- GaSi₂ (P3̄m1): DFT-r2SCAN unit cell volume 124.0 Å³, number of formula units Z 2, volume per atom 20.66 Å³
- SrAl₂GeO₆ (P1̄): DFT-PBEsol unit-cell volume (20 atoms) 230.6 Å³
- MoZr₂VN₄ (P4mm): DFT-PBE unit cell volume (Z = 1) 87.93 Å³
- Ga₂WN₄ (P2₁): r2SCAN+rVV10 cell volume V 318.6 Å³, number of atoms in the cell 28
- TlAgTe (P6̄m2): PET-MAD-S 1.6 (machine-learned potential) unit cell volume 93.78 Å³, number of atoms in the cell 3
- titanium(IV) telluride (TiTe₂) (Fd3̄m): DFT (LDA) volume of the conventional unit cell 1252 Å³, number of formula units Z 16
- lead aluminate (PbAl₂O₄) (P6₃22): DFT (LDA) cell volume (14 atoms) 190.7 Å³
- Zn₅OTe₄ (I4̄): SevenNet-0 (machine-learned potential) conventional cell volume 510.6 Å³, number of atoms in the cell 20, volume per atom 25.53 Å³
- Hf4WC5 (Immm): DFT-PBEsol cell volume (Z = 2) 235.6 Å³
- M-type lutetium orthotantalate: PET-OMat-S (machine-learned potential) cell volume V 287.5 Å³, number of atoms in the cell 24, volume per atom 11.98 Å³
- DyBi₂O₄Cl (P4/mmm): MACE-MPA-0 (machine-learned potential) unit cell volume 138.5 Å³, number of formula units Z 1, volume per atom 17.32 Å³
- MnCo₃Se₄ (P4̄3m): DFT-r2SCAN (remark: doubtful) volume of the conventional unit cell 177.4 Å³, number of formula units Z 1
- MgB₂CrO₆ (R3̄): PBE+U volume of the unit cell (hexagonal axes, Z = 3) 273.3 Å³
- Na₆OTe₂ (Fm3̄m): DFT-PBEsol volume of the unit cell 883.2 Å³, number of formula units Z 4
- manganese orthoborate (Mn₃(BO₃)₂) (Cc): DFT-HSE06 cell volume 493.2 Å³, number of atoms in the cell 44
- In4AlBN6 (P3m1): DFT-r2SCAN unit cell volume (12 atoms) 157.9 Å³